First-principles data

When Sr$_3$ScIrO$_6$ (strontium scandium iridium oxide) (space group R-3c) (for T = 600 K) is calculated with r2SCAN, the frequency at which the normalised accumulated lattice thermal conductivity reaches 50% is 77 cm-1 and the frequency at which the normalised accumulated lattice thermal conductivity reaches 90% is 263 cm-1. When AsCu$_3$F$_{12}$ (space group Im-3m) is calculated with r2SCAN (remark: metallic, and in good metals electrons carry most of the heat), the B/G is 2.68, the longitudinal elastic wave velocity (v$_l$) is 6.03 km/s, the speed of sound (transverse waves) is 3.01 km/s, the average elastic wave velocity v$_m$ is 3.37 km/s, the θ$_D$ is 420 K and the κ$_{min}$ is 1.2 W/m·K. We ran HISS on ordered Ca$_{0.5}$Sr$_{1.5}$Zn (space group P4mm) and found that its DOS within ~0.2 eV of E$_F$ is 0.840 states/eV per atom. We ran r2SCAN on CaYS$_2$ (calcium yttrium sulfide) (space group R-3m) and found that its energy below which phonons contribute half of the electrical resistivity at 77 K is 14 meV. We ran PBEsol on Ta7Mo (space group R-3m) and found that its elastic tensor component C$_{33}$ is 319.9 GPa, its elastic tensor component C$_{44}$ is 73.09 GPa, its Poisson's ratio (Voigt–Reuss–Hill average) is 0.351, its polycrystalline longitudinal sound velocity is 4.366 km/s, its v$_t$ (polycrystal) is 2.091 km/s and its elastic Debye temperature θ$_D$ is 270.6 K. When GeSi$_2$ (space group I-4m2) ((001)-plane biaxial strain: -2%) is calculated with PBEsol, the lowest zone-center optical phonon frequency (negative if imaginary) is 86.54 cm-1, the lattice thermal conductivity at 300 K, averaged over x, y and z is 64.59 W/m·K, the κ$_{ph}$(300 K) perpendicular to the c axis is 67.03 W/m·K and the κ$_l$,avg (300 K, no isotope scattering) is 72.40 W/m·K. When Au4GeBi (space group F-43m) is calculated with r2SCAN, the free-carrier plasma frequency is 4.40 eV, the Fermi velocity v$_F$ (rms) is 6.40 ×10⁵ m/s and the product of resistivity and mean free path is 16.8 ×10⁻¹⁶ Ω m². We ran GAM on the (010) facet of Ba$_2$SrAl$_2$As$_4$ (barium strontium aluminum arsenide) (space group C2/m) (film thickness 8.3 Å) and found that its WF is 3.24 eV. We ran r2SCAN on CaAg$_4$P$_2$ (calcium silver phosphide) (space group Cmmm) and found that its theoretical energy band gap is 0.00 eV. When CdSeSn$_5$Te$_5$ (space group Cm) is calculated with BEEF-vdW (remark: doubtful: it includes the strain energy of another functional's geometry), the enthalpy of formation is -0.31 eV per atom. When intermetallic TiNiZn (space group Cmcm) is calculated with r2SCAN, the real part of the dielectric function at 633 nm is -0.56 and the imaginary part of the dielectric constant at a wavelength of 633 nm is 26. We ran PBEsol on Sn7C (space group P-43m) and found that its lowest zone-center optical phonon frequency (negative if imaginary) is 35.79 cm-1. We ran r2SCAN on intermetallic YPt (space group Cmcm) and found that its mean atoms-in-molecules (AIM) charge on Y is 1.75 e and its mean atoms-in-molecules (AIM) charge on Pt is -1.75 e. We ran r2SCAN on a cobalt substitutional on palladium in RuPdP (ruthenium palladium phosphide) (space group F-43m) (1-in-8 replacement) and found that its DOS within ~0.4 eV of E$_F$ is 0.488 states/eV per atom. When Cu$_6$GeSe$_8$W (space group P6$_3$mc) is calculated with r2SCAN, the VBM-referenced center of mass of the occupied W 5d partial DOS is -3.97 eV, the occupation n_4p per Se atom is 4.6 and the VBM-referenced center of mass of the occupied Se 4p partial DOS is -3.76 eV. When Zr(AsO4)F (space group C2/m) is calculated with r2SCAN shifted to the HSE06 gap, the real part of the refractive index for E ∥ b at 589 nm is 1.79, the index of refraction at 14° to the a-axis for a wavelength of 589 nm is 1.83 and the refractive index at 589 nm at 31° to the c axis is 1.86.